Simulation summary

CaLaMg14 (#187) by r²SCAN => 5d orbital population per La atom (occupied states) 3.8, DOS-weighted average of E − EF over occupied La 5d states -1.23 eV, 4f orbital population per La atom (occupied states) 0.1, DOS-weighted average of E − EF over occupied La 4f states -0.92 eV
Cs2RbVF6 (#166) by r²SCAN+SOC => spin magnetization μ₀M 0.12 T
Sc(NH3)Cl3 (P-1), electrons by r²SCAN+SOC (remark: The electrons are so heavy that they may hop rather than move in bands, which the calculation assumes) => 600 K Seebeck coefficient when doped to 1e+18 carriers per cubic centimeter -772 μV K⁻¹, 600 K Seebeck coefficient when doped to 1e+19 carriers per cubic centimeter -573 μV K⁻¹, 600 K Seebeck coefficient when doped to 1e+20 carriers per cubic centimeter -375 μV K⁻¹, 600 K Seebeck coefficient when doped to 1e+21 carriers per cubic centimeter -176 μV K⁻¹
Ca2SnBr6 (P-31m), at 300 K by r²SCAN+rVV10 => lattice thermal conductivity along the a axis 1.2 W m⁻¹ K⁻¹, κ_lat (b axis) 1.2 W m⁻¹ K⁻¹, κph ∥ c 0.40 W m⁻¹ K⁻¹
La2NTeF (#119) by r²SCAN (remark: signs depend on the cell's orientation) => Pockels coefficient r51 -13.2 pm/V, Pockels coefficient r13 -3.10 pm/V
Ca3Al2Si3O12 (#230) by LAK => E_form -3.3 eV per atom; vs experiment: formation enthalpy -6640 kJ/mol, or -3.4409 eV/atom (grossular, 298.15 K)
α-quartz SiO2, F_O–B_Si pair by HSE06 (remark: B_Si–F_O(-2) has rearranged away from the named sites) => metastable trap level Et − Ev (-2/-1) 6.12 eV, metastable trap depth Ec − Et (-2/-1) 1.66 eV
K3Ce2EuO6 (#12) by r²SCAN+U => DOS(EF) 1.01 per eV per atom
K4HfSb2F14 (P-1) by r²SCAN => 3p orbital population per K atom (occupied states) 6.0, occupied K 3p band center relative to the valence band maximum -10.70 eV, 5d orbital population per Hf atom (occupied states) 1.5, occupied Hf 5d band center relative to the valence band maximum -3.95 eV, 5s orbital population per Sb atom (occupied states) 1.6, occupied Sb 5s band center relative to the valence band maximum -4.92 eV
C14H10O2N2Br2 (#2) by r²SCAN+SOC => spin-orbit-induced spin splitting in the valence band 0.00 meV, valence-band spin-splitting constant 0.00 eV Å, spin splitting of the conduction band 0.00 meV, spin-splitting coefficient α for conduction electrons 0.00 eV Å
SrCa2LaIn4 (#166) by r²SCAN => elastic shear modulus 20.6 GPa, Young's modulus 52.7 GPa, Poisson's ratio 0.28, density 5.25 g cm⁻³, bulk modulus (K) 39.3 GPa, Ranganathan–Ostoja-Starzewski anisotropy index 3.0
Mg4Pt2GaSi (P-6m2) by r²SCAN => calculated band gap in the presence of spin-orbit coupling 0.00 eV
LaTaON2 (Fmmm) by r²SCAN+SOC (remark: The undoped crystal's own electrons and holes change the coefficient by 10 μV/K or more up to 10¹⁹ per cm³ at 900 K, and the second set's often at heavier doping and lower temperature too. Those values hang on the gap, and on giving electrons and holes the same relaxation time. r2SCAN usually makes a gap too narrow. HSE06 gives these bands a gap of 1.60 eV) => thermoelectric power of the undoped crystal at 600 K -458 μV K⁻¹, thermoelectric power of the undoped crystal at 900 K -322 μV K⁻¹
La2AgIn7 (#99) by r²SCAN => silver electric field gradient (Vzz) -0.52 ×10²¹ V/m², EFG asymmetry (Ag) 0.00
C22H28K2O14 (P-1) by r²SCAN+rVV10 => conduction-band effective mass 6.60 m0
KAgF5, (100)-oriented film, about 13 Å thick (on the ordered crystal's own axes) by HISS => E_vac − EF 9.8 eV
AlBO3 (P6322) by DD-RSH-CAM => calculated band-gap energy 7.7 eV
MgAg6Zn5 (#71) by r²SCAN => unscreened Drude plasma energy 8.38 eV, smallest principal value of unscreened ħω_p 8.05 eV, −ε′/ε″ (633 nm) 2.8, solar-weighted absorptance of an optically thick sample 18 %, light transmittance τv of a 10 nm layer 41 %, energy width ΔE of the hyperbolic window 0.00 eV
C6H6Li2O6 (#12) by r²SCAN+rVV10 => average Bader charge of Li 0.90 e, average Bader charge of H 0.44 e, average Bader charge of C 0.54 e, average Bader charge of O -1.28 e
CaV2O6 (#12) by optB88-vdW => atomic volume 14 Å³/atom
Y2Sn (P4/nmm) by HSE06 => E_form -0.8 eV per atom
Rh2O3(II)-type Fe2O3, point defect Mn_Fe, 1 in 16 by r²SCAN+rVV10 (remark: doubtful: it includes the strain energy of another functional's geometry) => substitution energy -1.1 eV
KCu2F8 (#97) by r²SCAN => net magnetization 0.067 T, spin polarization at EF -100 %
SrLaAsSe (R3m), As on Se's site, in the growth that favours it most by r²SCAN+rVV10 with HSE06 band edges => formation energy at the VBM for charge state 0 0.60 eV, formation energy at the VBM for charge state -1 0.63 eV